DFT results

- YAl5N6 [P2/m]: PET-MAD-S 1.6+D3(BJ) (machine-learned potential) unit cell volume 110.8 Å³, number of atoms in the cell 12
- LiSc2Pt [Fm-3m]: DFT (r2SCAN) unit cell volume 285.3 Å³, number of formula units Z 4
- chalcopyrite InAgSe2: DFT (PBEsol) unit cell volume (Z = 4) 437.1 Å³
- tetragonal Zn4Se2STe [I-42m, tetragonal]: DFT (r2SCAN) unit cell volume (16 atoms) 372.0 Å³, volume per atom 23.25 Å³
- hexagonal RhSrSb [P63/mmc, hexagonal]: BEEF-vdW unit cell volume 164.1 Å³, number of formula units Z 2
- Zr4NbO10 [Immm]: SevenNet-l3i5 (machine-learned potential) unit cell volume 338.2 Å³, number of formula units Z 2, volume per atom 11.27 Å³
- half-Heusler MgAuSn [F-43m]: PET-OMAD-S (machine-learned potential) unit cell volume 263.6 Å³, number of formula units Z 4
- orthorhombic Ni5Ru [Pmmn, orthorhombic]: r²SCAN+rVV10 unit cell volume 133.5 Å³, number of atoms in the cell 12
- triclinic AsOF [P-1, triclinic]: r²SCAN+D3(BJ) (remark: doubtful) unit cell volume 92.78 Å³, number of formula units Z 2
- Au: r²SCAN+rVV10 unit cell volume (4 atoms) 69.43 Å³
- otavite (CdCO3): DFT (LDA) unit cell volume (hexagonal axes) 334.1 Å³, number of atoms in the cell 30
- rhombohedral NbLiO2 [R3m, rhombohedral]: r²SCAN+D3(BJ) unit cell volume (hexagonal axes, Z = 3) 113.6 Å³, volume per atom 9.466 Å³